First-principles data

amorphous Ni50B33Mo17 by r2SCAN meta-GGA (remark: a learned potential made the glass) => Kubo-Greenwood resistivity at 300 K 161 μΩ·cm